DFT results

Compound & Space group & Method & Result \\
\hline
NaNpO$_6$Ta & P-31c, No. 163 & r2SCAN+U & average Bader volume per Na atom 9.1 Å³; average Bader volume per Np atom 14.4 Å³; average Bader volume per Ta atom 9.3 Å³; average Bader volume per O atom 16.0 Å³ \\
Au$_2$BaZn & R-3m, No. 166 & r²SCAN & average Bader volume per Ba atom 28.0 Å³; average Bader volume per Au atom 28.3 Å³; average Bader volume per Zn atom 17.0 Å³ \\
In$_2$SeTe$_2$ & I4$_1$md, No. 109 & r2SCAN+rVV10 & average Bader volume per In atom 23.9 Å³; average Bader volume per Te atom 45.9 Å³; average Bader volume per Se atom 48.0 Å³ \\
rhodium orthovanadate & I4$_1$md, No. 109 & r²SCAN & average Bader volume per Rh atom 11.1 Å³; average Bader volume per V atom 6.4 Å³; average Bader volume per O atom 10.8 Å³ \\
CuLa$_2$S$_4$ & P2$_1$/m, No. 11 & r²SCAN & average Bader volume per La atom 20.4 Å³; average Bader volume per Cu atom 12.2 Å³; average Bader volume per S atom 25.3 Å³ \\
Sr2Pt3ZnGa4 & P-4m2 & r²SCAN & average Bader volume per Sr atom 18.0 Å³; average Bader volume per Pt atom 27.0 Å³; average Bader volume per Zn atom 17.2 Å³; average Bader volume per Ga atom 16.2 Å³ \\
NiP$_2$Zr & Pnma, No. 62 & r²SCAN & average Bader volume per Zr atom 13.2 Å³; average Bader volume per Ni atom 11.1 Å³; average Bader volume per P atom 18.3 Å³ \\
HPuSe & P-6m2, No. 187 & r²SCAN & average Bader volume per Pu atom 19.5 Å³; average Bader volume per H atom 7.1 Å³; average Bader volume per Se atom 26.8 Å³ \\